{"compound": "La2CoNi3P4", "space_group": "P-4m2", "method": "DFT-r2SCAN", "Ni 3d-band center vs. EF (occupied states) [eV]": -2.48, "3p orbital population per P atom (occupied states)": 3.7, "P 3p-band center vs. EF (occupied states) [eV]": -4.30}
{"compound": "Ba2LaS3", "space_group": "C2/m, monoclinic", "method": "r2SCAN+rVV10", "S 3p-band center vs. EF (occupied states) [eV]": -4.05}
{"compound": "PdSbSe3", "space_group": "P21/m", "method": "r2SCAN+rVV10", "Se 4p-band center vs. EF (occupied states) [eV]": -3.60}
{"compound": "KGdAuSe3", "space_group": "Cmcm, orthorhombic", "method": "r2SCAN+rVV10", "Au 5d-band center vs. EF (occupied states) [eV]": -3.95, "4p orbital population per Se atom (occupied states)": 4.7, "Se 4p-band center vs. EF (occupied states) [eV]": -2.05}